Computed values

compound	symmetry	system	theory	isomer shift against InSb (Sb) [mm/s]	quadrupole coupling (Sb) [mm/s]	field gradient Vzz (Sb) [×10²¹ V/m²]	field gradient's asymmetry (Sb)
CaCuSb	No. 194	Sb-121 Mossbauer data	r2SCAN meta-GGA	2.14	2.18	-4.97	0.00
Ba8Bi3SbBr4	No. 166	Sb-121 Mossbauer data	r²SCAN+rVV10	1.15	-2.60	5.93	0.00
BaMgBiSb	I4/mmm	121Sb Mössbauer spectrum	r²SCAN+rVV10	1.09	-0.79	1.81	0.00
SnSbSe4	P2/m	121Sb Mössbauer spectrum	r²SCAN+rVV10	-3.72	-0.70	1.61	0.68
EuSbO2I	No. 63	Sb-121 Mossbauer data	r2SCAN meta-GGA	-4.36	11.15	-25.4	0.19
Pd4Pt4Sb	No. 139	Sb-121 Mossbauer data	r2SCAN meta-GGA	1.84	-0.99	2.26	0.00
Cs2SbBr5	I4mm	121Sb Mössbauer spectrum	r²SCAN+rVV10	-6.95	6.13	-14.0	0.00
ordered Ta0.5Nb2.5Sb	No. 115	Sb-121 Mossbauer data	r2SCAN meta-GGA	3.39	0.40	-0.91	0.85
Ba2Sr2Sb2S	I4/mmm	121Sb Mössbauer spectrum	r²SCAN+rVV10	1.18	4.18	-9.53	0.00
BaSbF5	Pbcm	121Sb Mössbauer spectrum	r2SCAN meta-GGA	-5.65	13.27	-30.3	0.17
Ti2BiSb	No. 57	Sb-121 Mossbauer data	r2SCAN meta-GGA	1.43	0.85	1.95	0.98